- Br6KPuSr [P-31c]: r²SCAN+U magnetisation μ0M 0.16 T
- BaBr6CeIn [P-31c]: r²SCAN+U magnetisation μ0M 0.031 T
- NpO6S [P21/c]: r²SCAN magnetisation μ0M 0.095 T
- GePuRbTe3 [P21/m]: r²SCAN+rVV10 magnetisation μ0M 0.26 T
- Cl8Co2PbTl [R-3]: r²SCAN+U+rVV10 magnetisation μ0M 0.25 T, spin polarisation P(EF) 5 %
- K2PaSe6U2 [C2/m]: r²SCAN+rVV10 magnetisation μ0M 0.23 T
- Cl6CuKMn [C2]: r²SCAN+U+rVV10 magnetisation μ0M 0.25 T
- GaSbV6 [Amm2]: r²SCAN magnetisation μ0M 0.097 T, spin polarisation P(EF) 5 %
- F8GdLiU [I-4]: r²SCAN+U magnetisation μ0M 0.37 T
- Au2OSc4 [I4/mmm]: r²SCAN magnetisation μ0M 0.050 T, spin polarisation P(EF) -7 %
- Cu3F12KNa4 [Im-3]: r²SCAN magnetisation μ0M 0.090 T, spin polarisation P(EF) 100 %
- NbVSn4 [I4/mcm]: r²SCAN magnetisation μ0M 0.005 T, spin polarisation P(EF) 44 %
- CrMoNiRh [Pmmm]: r²SCAN magnetisation μ0M 0.24 T, spin polarisation P(EF) -11 %
- La2Si2Y [P4/mbm]: r²SCAN magnetisation μ0M 0.082 T, spin polarisation P(EF) 13 %
- BiCu3O6 [Cmmm]: r²SCAN magnetisation μ0M 0.42 T, spin polarisation P(EF) -96 %
- AgSr8Zn2 [Cm]: r²SCAN magnetisation μ0M 0.007 T, spin polarisation P(EF) 20 %
- CuNiPt2 [P4/mmm]: r²SCAN magnetisation μ0M 0.30 T, spin polarisation P(EF) -37 %
- AmBa2O6Pu [Immm]: r²SCAN+U magnetisation μ0M 0.61 T
- FeO6Pt2 [P-31m]: r²SCAN magnetisation μ0M 0.12 T, spin polarisation P(EF) -84 %
- Heusler Ni2MnSb [Fm-3m]: r²SCAN magnetisation μ0M 0.92 T, spin polarisation P(EF) -20 %; vs measured: saturation moment per atom = 0.825 μB
- Al4CeCo [Pmma]: r²SCAN magnetisation μ0M 0.12 T
- Ag3MnS4 [I-42m]: r²SCAN magnetisation μ0M 0.13 T, spin polarisation P(EF) 96 %
- GeSiV6 [Pm-3]: r²SCAN magnetisation μ0M 0.15 T, spin polarisation P(EF) -43 %
- Fe7Ge4 [P-6m2]: r²SCAN magnetisation μ0M 1.31 T, spin polarisation P(EF) -30 %
- orthorhombic F6FeLi3: r²SCAN+U magnetisation μ0M 0.58 T
- Sr2CoScPO3 [P4/nmm]: r²SCAN magnetisation μ0M 0.059 T, spin polarisation P(EF) 35 %
- YCo3Zn2 [P6/mmm]: r²SCAN magnetisation μ0M 0.54 T, spin polarisation P(EF) -3 %
- Am2CoFeO6 [P21/c]: r²SCAN+U magnetisation μ0M 0.73 T
- HfV6P4 [P-6m2]: r²SCAN magnetisation μ0M 0.18 T, spin polarisation P(EF) -28 %
- Nb3VIr4 [P2/m]: r²SCAN magnetisation μ0M 0.074 T, spin polarisation P(EF) 4 %
- Eu2ZnCoO2Se2 [P3m1]: r²SCAN magnetisation μ0M 0.83 T, spin polarisation P(EF) 100 %
- CsCuNpS3 [Cmcm]: r²SCAN+rVV10 magnetisation μ0M 0.23 T